First-principles data

r2SCAN run on yaroshevskite (Cl2Cu9O18V4) finished: effective mass of electrons = 7.30 mₑ
r2SCAN+U run on K2Ni2O6Te in C2/m, monoclinic finished: effective mass of electrons = 0.52 mₑ